Computed values

## LaPtSb (#156)
r2SCAN+rVV10 results
permittivity at 633 nm (ε1): 5.1
permittivity at 633 nm (ε2): 12

## Mg8Ga3Ge2 (#65)
r²SCAN results
permittivity at 633 nm (ε1): 7.2
permittivity at 633 nm (ε2): 30

## MgPd4In3 (#139)
r²SCAN results
permittivity at 633 nm (ε1): -6.4
permittivity at 633 nm (ε2): 3.2

## SrCu2OSe (#63)
r²SCAN results
permittivity at 633 nm (ε1): 10
permittivity at 633 nm (ε2): 3.9

## La4SnSeS2 (#10)
r2SCAN+rVV10 results
permittivity at 633 nm (ε1): 2.1
permittivity at 633 nm (ε2): 8.4

## YAuGa (#194)
r²SCAN results
permittivity at 633 nm (ε1): -3.9
permittivity at 633 nm (ε2): 16

## V5Ru4Rh (#123)
r²SCAN results
permittivity at 633 nm (ε1): 2.5
permittivity at 633 nm (ε2): 31

## Pd5B (#8)
r²SCAN results
permittivity at 633 nm (ε1): -10
permittivity at 633 nm (ε2): 19